[PBE+D3(BJ)] MoReS4 in Pmmn: volume of the unit cell (12 atoms) = 204.5 Å³